Calculated properties

Q: What does DFT (r2SCAN) give for InScTeO6 (#149)?
A: The Te 5s orbital occupancy per atom is 0.7, the VBM-referenced center of mass of the occupied Te 5s partial DOS is -9.10 eV, the Te 5p orbital occupancy per atom is 1.2, the VBM-referenced center of mass of the occupied Te 5p partial DOS is -5.10 eV, the O 2p orbital occupancy per atom is 5.0 and the VBM-referenced center of mass of the occupied O 2p partial DOS is -2.19 eV.